DFT results

Cu2RuTe3 (Pmn2_1, no. 31)
functional: r²SCAN+rVV10
net moment: 0.00 μB/formula unit

Ba12Zn12ZrSnS28 (I4/m, no. 87)
functional: HSEsol
net moment: 0.00 μB/formula unit